DFT results

| Crystal | Space group | Method | Width of the energy range where the principal components of Re ε differ in sign [eV] | Absorptive part ε2 of the interband dielectric function averaged from 800 to 2500 nm |
|---|---|---|---|---|
| Au2Ho5Sb | #140 | r2SCAN meta-GGA | 0.00 | 35 |
| Ca2Ga3Pt | #8 | r2SCAN meta-GGA | 0.00 | 36 |
| Ag8Ga4In | #12 | r2SCAN meta-GGA | 0.00 | 61 |
| La2Y | #166 | r2SCAN meta-GGA | 0.00 | 50 |
| Zr6NbAu | I4/mmm | r2SCAN meta-GGA | 0.00 | 57 |
| Hf2MoZr | #123 | r2SCAN meta-GGA | 0.00 | 40 |
| Rh5Zn2Zr | #139 | r2SCAN meta-GGA | 0.00 | 51 |
| Co2Ge | #129 | r2SCAN meta-GGA | 0.00 | 45 |
| Mg4NiIn | C2/c | r2SCAN meta-GGA | 0.00 | 57 |
| TmCo3B2 | P6/mmm | r2SCAN meta-GGA | 0.00 | 34 |
| LaNi2Zr | #123 | r2SCAN meta-GGA | 0.00 | 31 |
| Nb3SnTi4 | #123 | r2SCAN meta-GGA | 0.00 | 59 |